formula & symmetry & system & expt. & method & remark & result \\
\hline
monoclinic GaAlO3 & - & n-type carriers & - & r2SCAN+SOC & - & 300 K Seebeck coefficient when doped to 1e+18 carriers per cubic centimeter -358 uV/K; 300 K Seebeck coefficient when doped to 1e+19 carriers per cubic centimeter -173 uV/K; 300 K Seebeck coefficient when doped to 1e+20 carriers per cubic centimeter -50 uV/K \\
Sc2NbGaC & P4/mmm & - & - & PET-OMat-S (machine-learned potential) & - & elastic stiffness c44 66.77 GPa; isotropic Poisson ratio (VRH) 0.230; longitudinal wave velocity of the polycrystalline aggregate 6.615 km s⁻¹; polycrystalline transverse sound velocity 3.916 km s⁻¹; ΘD (elastic) 501.1 K \\
GeO(SeO3) & Pnma & - & - & r2SCAN+D4 & - & static dielectric constant κ 9.1 \\
tetragonal Mn3Co4Si & I4/mmm, No. 139 & - & - & r²SCAN & - & volume per atom 11.2 A^3/atom \\
tetragonal Y2Sc2Si2N & I4/mmm, No. 139 & - & - & r²SCAN & - & shear modulus 67.8 GPa; Young's modulus E 166 GPa; Poisson coefficient 0.23; density ρ 4.06 g/cm³; bulk modulus (K) 101 GPa; universal anisotropic index 0.28 \\
TaNbMo & I4mm & - & - & r²SCAN & - & mean Bader atomic volume of tantalum 17.2 Å³; mean Bader atomic volume of niobium 16.0 Å³; mean Bader atomic volume of molybdenum 18.1 Å³ \\
tetragonal Ta2Co2AlSb & I-42d, No. 122 & - & - & r2SCAN shifted to the HSE06 gap & - & long-wavelength index of refraction 4.32; ion-clamped dielectric constant 18.7; refractive index n (λ = 589 nm) 5.82; optical birefringence (λ → ∞) 0.013; birefringence value (Δn) at λ = 589 nm 0.176; energy at which direct absorption first reaches 1 per micrometre 1.66 eV \\
orthorhombic dihafnium silicide & Pnma, No. 62 & - & - & r²SCAN & - & volume per atom 19.0 A^3/atom \\
cubic CsRb3Br4 & Pm-3m, No. 221 & - & - & r2SCAN+rVV10 & - & energy offset between the first and second valence bands 0.00 eV \\
BiZnVO5 & P21/c & - & - & r²SCAN & - & elastic constant C11 116 GPa; elastic constant C12 45.9 GPa; elastic constant C13 53.2 GPa; elastic constant C22 127 GPa; elastic constant C23 48.9 GPa; elastic constant C33 120 GPa \\
rhombohedral GeSiP2 & R3m, No. 160 & - & - & r²SCAN & - & volume per atom 22.2 A^3/atom \\
CdSiP2 & I-42d & B substituting for Si, 6.25% B & undoped CdSiP2 (chalcopyrite, I-42d): band gap 2.2 eV (298 K) & N12 & - & calculated largest spacing between adjacent energy levels near the Fermi level 1.507 eV; calculated E_LUMO − E_HOMO 0.000 eV \\
cubic ZrCuIn & F-43m, No. 216 & - & - & HSE & - & calculated VBM–CBM gap 0.00 eV \\
cubic Cs3BiSe3 & P2_13, No. 198 & - & - & r2SCAN+rVV10 & - & root-mean-square displacement of Cs along one axis at 0 K 0.052 angstrom; root-mean-square displacement of Bi along one axis at 0 K 0.044 angstrom; root-mean-square displacement of Se along one axis at 0 K 0.054 angstrom \\
MgO & Fm-3m & B on Mg's site next to a vacancy of Mg & - & HSE & at or just beyond a band edge in HSE06 & (-3/-1) defect level above the top of the valence band 6.82 eV; (-3/-1) defect level below the bottom of the conduction band -0.28 eV \\
Bi3In5S12 & C2/m & - & - & r2SCAN+SOC & - & S_undoped(900 K) -556 uV/K \\